Simulation summary

Q: What does PET-OMAD-S (machine-learned potential) give for rock-salt HfN (Fm-3m)?
A: The unit-cell volume (8 atoms) is 90.94 Å³ and the volume per atom is 11.37 Å³.

Task: estimate the r2SCAN+rVV10 result for TlGa3(BO3)4 (P21/c).
Answer: unit-cell volume (Z = 2) 368.0 Å³

Task: estimate the DFT-r2SCAN result for Sc3Al2N4 (P-3m1).
Answer: unit-cell volume (9 atoms) 102.3 Å³ and volume per atom 11.37 Å³

Task: estimate the r2SCAN+rVV10 result for Ni3Tl2Se2 (R-3m).
Answer: unit-cell volume (hexagonal axes) 378.6 Å³, number of formula units Z 3 and volume per atom 18.03 Å³